Simulation summary

According to r²SCAN, ZrFe4Pd (F-43m) has a Vzz(Zr) of 0.00 ×10²¹ V/m², a Vzz(Fe) of -5.79 ×10²¹ V/m², an electric field gradient asymmetry η at the iron nucleus of 0.00 and a Vzz(Pd) of 0.00 ×10²¹ V/m².
At the r²SCAN level, Ba1 O14 Ta8 (Pbam, orthorhombic) shows a Vzz(Ba) of -5.36 ×10²¹ V/m², an electric field gradient asymmetry η at the barium nucleus of 0.36, a magnitude of the Ba quadrupole coupling constant of 30.6 MHz and a Ba NQR frequency ν_NQR (highest line) of 15.6 MHz.